First-principles data

r2SCAN with spin–orbit coupling gives Bi<sub>2</sub>Se<sub>3</sub> in P2<sub>1</sub>/m, monoclinic (remark: The undoped crystal's own electrons and holes change the coefficient by 10 μV/K or more up to 10¹⁹ per cm³ at 600 K and up to 10²⁰ at 900 K, and the second set's often at heavier doping and lower temperature too. Those values, of which some even have their sign reversed, hang on the gap, and on giving electrons and holes the same relaxation time. r2SCAN usually makes a gap too narrow. HSE06 gives these bands a gap of 0.62 eV) a Seebeck coefficient S of the undoped material at room temperature of -487 μV/K, a Seebeck coefficient S of the undoped material at 600 K of -235 μV/K and a Seebeck coefficient S of the undoped material at 900 K of -144 μV/K.
r2SCAN+rVV10 gives NiAg<sub>2</sub>Sr<sub>2</sub>O<sub>2</sub>Se<sub>2</sub> in I4/mmm, tetragonal a maximum atomic magnetic moment μ<sub>max</sub> of 1.51 μ_B, a saturation magnetization of 0.00 T and a FM stabilisation energy against the most favourable competing order of -100 meV per magnetic atom.
r2SCAN gives Zn2Al2Sn in I4/mmm a ħω_p (intraband, unscreened) of 8.72 eV, a lowest principal unscreened plasma frequency of 7.61 eV, a lowest-energy plasmon of 13.50 eV, a quasi-static Q<sub>LSPR</sub> (−ε<sub>1</sub>/ε<sub>2</sub>) at 633 nm of 0.97, a solar absorptance of an opaque sample of 17 % and a T<sub>vis</sub> of a 10 nm film of 9 %.
HSE06 predicts that O vacancy in HfTiO4 in P-1 (site 2i at 0.29 0.04 0.38) (remark: further charges may be stable) has an E<sub>ZPL</sub> (hole capture, initial charge +1) of 3.50 eV, a d<sub>FC</sub> (hole capture, initial charge state +1) of 1.13 eV, a mean energy of the phonons coupled to hole capture by a centre of charge +1 of 65 meV, a Huang–Rhys factor (lower bound) for hole capture in the +1 charge state of 17.4, a classical barrier ΔE<sub>b</sub> for non-radiative hole capture in the +1 charge state of 1.25 eV and a peak photon energy emitted if hole capture by the +1 charge state is radiative of 2.37 eV.